Calculations on ZnNi2Y2 [Immm] with PBEsol+DMFT yield a Sommerfeld coefficient γ of 8.845 mJ/(mol K²).
With r2SCAN, we obtain for Rh3P2 [P-4m2] an energy above hull (E_hull) of 67 meV per atom, a cohesive energy of 5.38 eV atom⁻¹, a DOS at the Fermi level of 0.44 per eV per atom, an unrenormalized Sommerfeld coefficient γ_0 of 5.20 mJ/(mol K²) and a density of 8.87 g/cc.
Calculations on GaPd6Mo [P4/mmm] with r2SCAN yield an energy above hull (E_hull) of 45 meV per atom, a cohesive energy of 4.39 eV atom⁻¹, a DOS at the Fermi level of 0.42 per eV per atom, an unrenormalized Sommerfeld coefficient γ_0 of 8.00 mJ/(mol K²) and a density of 11.28 g/cc.
With r2SCAN, we obtain for BeZn4S5 [I-4m2] a vibrational entropy at 50 K of 23 J/(mol K), a vibrational entropy at 100 K of 77 J/(mol K), a vibrational entropy at 200 K of 182 J/(mol K), a vibrational entropy at 298 K of 263 J/(mol K), a vibrational entropy at 600 K of 425 J/(mol K) and a vibrational entropy at 1000 K of 550 J/(mol K).